Simulation summary

Formula, Space group, System, Method, Volume that one added Ne atom takes up [Å³], Change of the cell's net moment with one Ne atom added [μB]
triclinic ordered NiGe0.125Si0.875, P-1, neon interstitial, r2SCAN, 19.1, 0.00